Computed values

At the r²SCAN level, tetragonal Al₂S₂Se (space group I4₁md, No. 109) shows an average high-frequency dielectric constant of 4.316, an orientationally averaged refractive index in the long-wavelength limit of 2.078 and a birefringence (ne − no) of -0.043. At the r2SCAN+rVV10 level, monolayer ZrS2 on IrO2(110) shows a work of adhesion W_adh for rigid separation of 0.389 J/m², an interlayer distance of 2.26 Å, a contact work function of 6.04 eV and a ΔE_vac on adding the sheet of -0.135 eV. According to r²SCAN, orthorhombic K₃SbS₂Se₂ (space group Fmm2, No. 42) has an atomic volume of 31.2 Å^3/atom. According to HSE, selenium-site arsenic (As_Se) in tetragonal Cd₂GeSe₄ (space group I4̄, No. 82) (1/20 substitution) has a computed width of the largest electronic gap close to EF of 1.371 eV, a computed E_gap (HOMO-LUMO) of 1.371 eV, a total magnetization of the cell of 1 μ_B and a maximum site-projected spin moment of 0.416 μ_B. At the r2SCAN+U level, monoclinic Tl₂WF₆ (space group P2₁/c, No. 14) shows a modulus of the W atomic spin moment with SO coupling of 0.91 μ_B and a total spin magnetic moment with spin-orbit coupling of 1.96 μB per formula unit. At the r²SCAN level, rhombohedral La₂SH₄ (space group R3̄m, No. 166) (in the unit cell of Ac₂SH₄) shows a lowest zone-centre optic mode frequency (negative when imaginary) of 67.82 cm-1, an average high-frequency dielectric constant of 6.031, an orientationally averaged refractive index in the long-wavelength limit of 2.456 and a birefringence (ne − no) of -0.088. According to r²SCAN, LaMgCu2Si2 (space group P-3m1) has an average Bader volume of La of 22.5 Å^3, an average Bader volume of Mg of 5.4 Å^3, an average Bader volume of Cu of 17.0 Å^3 and an average Bader volume of Si of 22.3 Å^3. At the r2SCAN + spin-orbit coupling level, holes in stannite Cu2HgSnSe4 (space group I-42m) (remark: The undoped crystal's own electrons and holes change the coefficient by 10 μV/K or more up to 10¹⁹ per cm³ at 300 K, up to 10²⁰ at 600 K and up to 10²⁰ at 900 K, and the second set's often at heavier doping and lower temperature too. Those values, of which some even have their sign reversed, hang on the gap, and on giving electrons and holes the same relaxation time. r2SCAN can close a real gap) shows a thermoelectric power at 900 K and a carrier density of 1e+18 cm⁻³ of -71 uV/K, a thermoelectric power at 900 K and a carrier density of 1e+19 cm⁻³ of -56 uV/K, a thermoelectric power at 900 K and a carrier density of 1e+20 cm⁻³ of 98 uV/K and a thermoelectric power at 900 K and a carrier density of 1e+21 cm⁻³ of 145 uV/K. At the r2SCAN+U level, tetragonal CaCoFeF₆ (space group P4₂nm, No. 102) (evaluated at temperature T = 300 K) shows a cutoff frequency for 50% of the phonon heat transport in 100 nm grains of 77 cm-1 and a cutoff frequency for 90% of the phonon heat transport in 100 nm grains of 236 cm-1. At the HSE level, orthorhombic SrAg₃F₆ (space group Cmmm, No. 65) shows a computed direct band gap of 1.43 eV. At the r2SCAN+rVV10 level, beta-TeI (space group C2/m) shows an electron DOS effective mass of 0.72 m_e, an effective density of states in the conduction band at room temperature of 1.5e+19 cm^-3, an energy of the next conduction band above the lowest one of 0.06 eV, a mh* of 1.3 m_e, a density-of-states mass md* for holes of 2.4 m_e and a VB effective density of states at room temperature of 9.5e+19 cm^-3. According to HSE06 + spin-orbit coupling, n-type carriers in monoclinic InGeO₃ (space group C2/c, No. 15) has a thermoelectric power at 900 K and a carrier density of 1e+18 cm⁻³ of -754 uV/K, a thermoelectric power at 900 K and a carrier density of 1e+19 cm⁻³ of -555 uV/K, a thermoelectric power at 900 K and a carrier density of 1e+20 cm⁻³ of -358 uV/K and a thermoelectric power at 900 K and a carrier density of 1e+21 cm⁻³ of -163 uV/K.